1. rhombohedral Pr$_{2}$SeH$_{4}$ (#166): r2SCAN (remark: another spin order may be lower) net magnetic moment 4.00 μB per formula unit
2. Ni2VTe3 (P21/m): r²SCAN+rVV10 net moment per formula unit 0.00 μB
3. orthorhombic Ca$_{3}$MnN$_{3}$ (#63): r2SCAN total spin moment 0.00 μB/formula unit
4. Cu2Cr2V2O11 (C2/m): r2SCAN (remark: another spin order may be lower) net magnetic moment 1.99 μB per formula unit
5. Sc2MoO6 (P21/c): r2SCAN total magnetization 0.00 μB per formula unit
6. cubic Fe$_{7}$Mo (#229): PBEsol (remark: doubtful; another spin order may be lower) net magnetic moment per f.u. 13.88 Bohr magnetons
7. perovskite KCoF3 (Pm-3m): HSE06 (remark: in its own antiferromagnetic order) magnetic moment 0.00 μB/formula unit
8. cubic Pt$_{4}$Be$_{3}$ (#229): r2SCAN net magnetic moment per f.u. 0.00 Bohr magnetons
9. PtMo2O8 (Pnnm): HSEsol net moment per formula unit 0.00 μB
10. NaCl-type yttrium monocarbide: r2SCAN magnetic moment per formula unit 0.00 μB
11. rhombohedral SrSn$_{2}$P$_{2}$ (#166): r2SCAN net magnetic moment 0.00 μB/formula unit
12. orthorhombic Ru$_{7}$Co (#47): PBEsol (remark: another spin order may be lower) net magnetic moment 1.23 μB/formula unit
13. tetragonal gadolinium oxide bromide (#129): TASK (remark: other calculations of this phase find no net moment) net magnetic moment 7.00 μB per formula unit
14. Mo2Br7Cl (Cm): PBE0-1/3 (remark: another spin order may be lower) net magnetic moment 2.0 μB per formula unit
15. rhombohedral YBiO (#166): r²SCAN+rVV10 total magnetic moment 0.00 μB/formula unit
16. monoclinic Pd$_{4}$Au$_{5}$ (#12): r2SCAN net moment 0.00 μB/formula unit
17. Heusler MnRu$_{2}$Ge: PW91 (remark: not the ground state) magnetic moment 3.04 μB per formula unit
18. Gd2Pt17 (R-3m): PBE magnetic moment 13.90 μB/formula unit
19. orthorhombic MnFe$_{2}$Pt$_{4}$Pd$_{5}$ (#47): PBEsol (remark: another spin order may be lower) total spin moment 13.01 μB/formula unit
20. CaHfF6 (Fm-3m): r2SCAN magnetic moment per formula unit 0.00 μB
21. TlAlTi3O8 (R-3m): r²SCAN+rVV10 magnetic moment per formula unit 0.00 μB
22. SmPd2Ga3 (P6/mmm): r2SCAN (remark: 4f moments left out) total spin moment per formula unit 0.00 μB
23. monoclinic MnWSe$_{4}$ (#13): r2SCAN (remark: another spin order may be lower) total magnetic moment 2.74 μB per formula unit
24. tetragonal MnFe$_{3}$ (#123): LDA (remark: other calculations of this phase find no net moment) net moment 6.71 μB/formula unit
25. tetragonal VIr$_{2}$Pt (#123): r2SCAN net magnetic moment 0.65 μB per formula unit
26. tetragonal Cs$_{3}$Mg$_{2}$F$_{7}$ (#139): r2SCAN net magnetic moment 0.00 μB per formula unit
27. monoclinic La$_{8}$Ga$_{15}$SbO$_{36}$ (#8): HSE06 net moment 0.00 μB/formula unit
28. TaNbWVO8 (Pm): PBEsol magnetic moment 0.00 μB per formula unit
29. monoclinic Fe$_{3}$CuSb$_{4}$Te$_{4}$ (#6): HSE06 (remark: not the ground state) magnetic moment per formula unit 9.00 μB
30. trigonal CrFeAs$_{2}$ (#164): optB88-vdW (remark: another spin order may be lower) total magnetic moment 2.44 μB per formula unit
31. orthorhombic SrCu$_{4}$O$_{3}$ (#47): r2SCAN magnetic moment 0.00 μB/formula unit
32. tetragonal Mn$_{4}$FePtNi$_{4}$ (#99): HISS (remark: another spin order may be lower) total magnetic moment 23.43 μB/formula unit